Calculated properties

* amorphous Mo41B40W19: DFT (r2SCAN) (remark: a learned potential made the glass; this method failed its lab check) κ_total(100 K) 2.00 W/m-K, κ_total(150 K) 2.90 W/m-K, κ_total(200 K) 3.76 W/m-K, κ_total(250 K) 4.61 W/m-K, κ_total(400 K) 7.10 W/m-K, κ_total(500 K) 8.75 W/m-K
* W79B21 amorphous alloy (at.%): DFT (r2SCAN) (remark: a learned potential made the glass; this method failed its lab check) κ_total(600 K) 10.2 W/m-K
* Cu30Mg70 amorphous alloy: DFT (r2SCAN) (remark: a learned potential made the glass; this method failed its lab check) κ_total(100 K) 4.38 W/m-K, κ_total(150 K) 6.27 W/m-K, κ_total(200 K) 8.01 W/m-K, κ_total(250 K) 9.69 W/m-K, κ_total(400 K) 14.9 W/m-K, κ_total(500 K) 18.9 W/m-K